Simulation summary

HISS run on RbLiZnO2 (rubidium lithium zinc oxide) (space group I-4m2), (100) surface plane, slab thickness = 3.5 Å (remark: doubtful: it includes the strain energy of another functional's geometry) finished: E_surf = 0.52 J/m²
r²SCAN+rVV10 run on (001)-oriented Bi2YO4Br surface (space group P4/mmm) (remark: may be polar) finished: E_surf = 1.14 J/m²
r²SCAN+D3(BJ)+SOC run on SrCuGe (strontium copper germanide) (space group P-6m2), (11-20) surface plane, slab thickness = 12.5 Å (remark: doubtful: it includes the strain energy of another functional's geometry) finished: E_surf = 1.15 J/m²
DFT (r2SCAN) run on (001)-oriented Pt5SbSe3 surface (space group Pc) finished: E_surf = 0.73 J/m²
DFT-PBEsol run on LiNiPdSb (lithium nickel palladium antimonide) (space group P4/nmm), (100) surface plane, non-spin-polarized finished: E_surf = 0.97 J/m²
DFT (r2SCAN) run on BaFe2P2 (barium iron phosphide) (space group I4/mmm), (101) surface plane, top layer P, then Fe finished: E_surf = 1.08 J/m²
r²SCAN+U run on LiAlCr4O8 (lithium aluminum chromium oxide) (space group F-43m), (110) surface plane finished: E_surf = 1.80 J/m²
r²SCAN+rVV10 run on Cs4Ca3I10 (cesium calcium iodide) (space group I4/mmm), (101) surface plane finished: E_surf = 0.21 J/m²
DFT (r2SCAN) run on PdSe (palladium selenide) (space group P42/m), (100) surface plane, top layer a half-occupied layer of Pd, then 2 Se finished: E_surf = 0.80 J/m²
MACE-MPA-0 (machine-learned potential) run on Zr2Ni2Sb (zirconium nickel antimonide) (space group P4/mbm), (101) surface plane, slab thickness = 9.6 Å finished: E_surf = 1.57 J/m²
DFT (r2SCAN) run on SmZnSn (space group P63/mmc), (10-10) surface, ending in 0.5 Sm (out of 2 Sm) over Zn (out of ZnSn), Sn (out of ZnSn), 1.5 Sm (out of 2 Sm) and ZnSn finished: E_surf = 1.36 J/m²
DFT (r2SCAN) run on CsScHf3O8 (space group Cm), (20-1) surface finished: E_surf = 0.78 J/m²